When a P antisite on the Zn site (PZn) in chalcopyrite-type ZnSiP2 (in the growth environment that most promotes this defect) is calculated with r2SCAN with HSE06 band edges, the midgap formation energy is 1.98 eV.